DFT results

Crystal  Space group  Functional  Result
CuAm2(SO4)2(TeO3)2  P-1  r²SCAN  magnetisation μ$_{0M}$ 0.43 T
monoclinic TaMnTe$_{4}$  C2/m, #12  r2SCAN+rVV10  magnetisation μ$_{0M}$ 0.28 T; spin polarization P at the Fermi energy 60 %
Na3Mg2NpO6  C2/m  r²SCAN  magnetisation μ$_{0M}$ 0.16 T
tetragonal CuPt$_{4}$Ni  P4/mmm, #123  r²SCAN  magnetisation μ$_{0M}$ 0.27 T; spin polarization P at the Fermi energy -23 %
orthorhombic Co$_{3}$VTi$_{4}$  Pmmm, #47  r²SCAN  magnetisation μ$_{0M}$ 0.001 T; spin polarization P at the Fermi energy -72 %
Ag3MoI2Br6  C2/m  r2SCAN+U+rVV10  magnetisation μ$_{0M}$ 0.051 T; spin polarization P at the Fermi energy 11 %
tetragonal GaNi$_{9}$Zr$_{2}$  P4/mmm, #123  r²SCAN  magnetisation μ$_{0M}$ 0.037 T; spin polarization P at the Fermi energy -74 %
cubic Pd$_{4}$Ni$_{3}$SrO$_{12}$  Im$\bar{3}$, #204  r2SCAN+U  magnetisation μ$_{0M}$ 0.32 T; spin polarization P at the Fermi energy 77 %
ZrFePt2  P4/mmm  r²SCAN  magnetisation μ$_{0M}$ 0.38 T; spin polarization P at the Fermi energy -54 %
Rb2PaCl4F2  C2/m  r2SCAN+rVV10  magnetisation μ$_{0M}$ 0.049 T
PuCoSn  P-62m  r²SCAN  magnetisation μ$_{0M}$ 0.86 T; spin polarization P at the Fermi energy 71 %
monoclinic NaYbB$_{4}$H$_{16}$  C2/c, #15  r²SCAN  magnetisation μ$_{0M}$ 0.052 T
tetragonal Al$_{2}$Co$_{5}$SiB$_{2}$  P4/mbm, #127  r²SCAN  magnetisation μ$_{0M}$ 0.18 T; spin polarization P at the Fermi energy 43 %
orthorhombic Mn$_{5}$Si  Amm2, #38  r²SCAN  magnetisation μ$_{0M}$ 0.31 T; spin polarization P at the Fermi energy -8 %
rhombohedral Be$_{2}$Cs$_{3}$Br$_{8}$  R$\bar{3}$m, #166  r2SCAN+rVV10  magnetisation μ$_{0M}$ 0.026 T; spin polarization P at the Fermi energy -82 %
monoclinic TiPuRbBr$_{6}$  C2/c, #15  r2SCAN+U  magnetisation μ$_{0M}$ 0.24 T